| crystal | space group | system | method | remark | result |
|---|---|---|---|---|---|
| Ba4RhSbO8 | Cmmm | barium vacancy, site 4j at 0 0.14 0.5 | r2SCAN with HSE06 band edges | further charges may be stable | (2-/-) double acceptor level above the valence band 1.32 eV; (2-/-) double acceptor level below the conduction band 0.52 eV |
| Sr6TiO8 | Fm-3m | cobalt at the titanium position | r2SCAN with HSE06 band edges | further charges may be stable | (+/2+) double donor level above the valence band 0.50 eV; (+/2+) double donor level below the conduction band 4.25 eV; (0/+) donor level above the valence band 1.25 eV; (0/+) donor level below the conduction band 3.50 eV; (-/0) acceptor level above the valence band 1.96 eV; (-/0) acceptor level below the conduction band 2.79 eV |
| HfZrO4 | Pc | Al on Zr's site next to Sr on Hf's site, an ordered alloy | r2SCAN | the host may rearrange around Al_Zr–Sr_Hf(0); the host may rearrange around Al_Zr–Sr_Hf(-1) | (-/0) acceptor level above the valence band 0.61 eV |
| alpha-quartz SiO2 | P3221 | C on O's site next to interstitial Cu | r2SCAN | C_O–Cu_i(+3) may not be converged; the host may rearrange around C_O–Cu_i(+3) | (2+/3+) triple donor level above the valence band -0.72 eV |
| NbSe2Cl2 | P-1 | chlorine vacancy, site 2i at 0.42 0.85 0.22 | r2SCAN+rVV10 with HSE06 band edges | - | (0/+) donor level above the valence band 0.89 eV; (0/+) donor level below the conduction band 0.98 eV; (-/0) acceptor level above the valence band 1.05 eV; (-/0) acceptor level below the conduction band 0.83 eV |
| orthorhombic silicon(IV) sulfide | - | interstitial hydrogen atom | HSE06 | - | (-/+) transition level above the valence band 2.25 eV; (-/+) transition level below the conduction band 1.59 eV |
| Sr3Si2As4 | C2/c | As vacancy, site 8f at 0.24 0.43 0.25 | HSE06 | further charges may be stable | (+/3+) transition level above the valence band 0.01 eV; (+/3+) transition level below the conduction band 1.49 eV; (0/+) donor level above the valence band 1.47 eV; (0/+) donor level below the conduction band 0.03 eV |
| α-AgI3O8 | - | oxygen interstitial | r2SCAN with HSE06 band edges | - | (2-/-) double acceptor level above the valence band 1.56 eV; (2-/-) double acceptor level below the conduction band 2.17 eV |
| monoclinic hafnium(IV) oxide | P2_1/c | defect pair of silicon at the hafnium position and tantalum at the hafnium position | HSE06 | some electrons of Si_Hf–Ta_Hf(-2) may be the host's own; some electrons of Si_Hf–Ta_Hf(-3) may be the host's own | (3-/2-) triple acceptor level above the valence band 5.46 eV; (3-/2-) triple acceptor level below the conduction band 0.22 eV |
| Sr5Ga6O14 | P2_1/c | interstitial hydrogen atom | DD-RSH-CAM | - | (-/+) transition level above the valence band 5.26 eV; (-/+) transition level below the conduction band 1.37 eV |
| Zn2TeSe | P-4m2 | tellurium antisite on the zinc site | HSE06 | further charges may be stable | (+/2+) double donor level above the valence band 0.21 eV; (+/2+) double donor level below the conduction band 1.78 eV; (0/+) donor level above the valence band 0.54 eV; (0/+) donor level below the conduction band 1.45 eV; (2-/0) transition level above the valence band 1.61 eV; (2-/0) transition level below the conduction band 0.38 eV |
| Ca2PtSnO6 | P21/c | N on O's site, site 4e at 0.14 0.2 0.45 | r2SCAN with HSE06 band edges | - | (-/0) acceptor level above the valence band 1.85 eV; (-/0) acceptor level below the conduction band 0.91 eV |
| stannic sulfite | P2_1/c | oxygen vacancy, site 4e at 0.27 0.16 0.21 | DD-RSH-CAM | - | (2-/-) double acceptor level above the valence band 4.87 eV; (2-/-) double acceptor level below the conduction band 1.59 eV |
| monoclinic zirconium(IV) oxide | P2_1/c | defect pair of germanium at the zirconium position and a zirconium vacancy | PBE0 | the host may rearrange around Ge_Zr–v_Zr(-2); Ge_Zr–v_Zr(-4) may not be converged | (4-/2-) transition level above the valence band 2.59 eV |
| petedunnite (CaZnSi2O6) | C2/c | Ca vacancy | HSE06 | - | (2-/-) double acceptor level above the valence band 1.16 eV; (2-/-) double acceptor level below the conduction band 5.02 eV |
| Bi7Nb3O18 | P1 | niobium interstitial | HSE06 | - | (+/5+) transition level above the valence band 2.90 eV; (+/5+) transition level below the conduction band 0.35 eV |